First-principles data

AgGaGeSe4 [I-4, tetragonal], bands: hse06, direction: fastest, kelvin: 300, field: 100, length: 50 | ensemble Monte Carlo (on r2SCAN's valleys corrected by HSE06) | longitudinal electron mobility (∥ E, Monte Carlo) 740 cm²/Vs